Calculated properties

Ni$_{14}$HfSi (No. 123) / r²SCAN / volume of the unit cell 176.8 Å³ / number of atoms in the cell 16 / volume per atom 11.05 Å³
ScZnIn (P-62m) / SevenNet-l3i5 (machine-learned potential) / volume of the unit cell (Z = 3) 181.0 Å³
InAu$_{3}$ (No. 221) / PBEsol / volume of the unit cell 71.72 Å³ / number of formula units Z 1 / volume per atom 17.93 Å³
monticellite (CaMgSiO4) (Pnma) / r²SCAN / volume of the unit cell (Z = 4) 338.8 Å³
ordered Mg$_{0.5}$Cd$_{0.25}$Zn$_{0.25}$Te (No. 115) / HSE06 / volume of the unit cell (8 atoms) 262.9 Å³
In (I4/mmm) / r²SCAN / volume of the unit cell (2 atoms) 52.60 Å³
NaCe3S6 (Cmc21) / r²SCAN / volume of the unit cell 982.4 Å³ / number of formula units Z 4
Mg2Ti3 (I4/mmm) / r²SCAN / volume of the unit cell (Z = 2) 191.3 Å³ / volume per atom 19.13 Å³
Ge$_{3}$Bi$_{2}$Te$_{6}$ (No. 166) / rev-vdW-DF2 / volume of the unit cell (hexagonal axes, 33 atoms) 1003 Å³
Ag$_{3}$Al (No. 221) / PET-OMat-S (machine-learned potential) / volume of the unit cell (4 atoms) 68.54 Å³
VNbTe$_{4}$ (No. 164) / r²SCAN / volume of the unit cell (Z = 1) 168.0 Å³ / volume per atom 28.00 Å³
NiPdSi (No. 216) / LDA / volume of the unit cell (12 atoms) 165.2 Å³